Crystal & Space group & Functional & Cell volume per atom [Å³ per atom] \\
\hline
InMoSbO6 & P42nm & r2SCAN meta-GGA & 12.0 \\
In$_{4}$Sb$_{3}$Se & No. 121 & SevenNet-0 (machine-learned potential) & 36.2 \\